Calculated properties

* TiGeSi [C2/c, #15], (1 1 -1) facet, top layer Ge, then Si: r²SCAN work function 4.43 eV
* Gd3AgO6 [P-1]: r²SCAN field gradient Vzz (Ag) 2.45 ×10²¹ V/m², field gradient's asymmetry (Ag) 0.66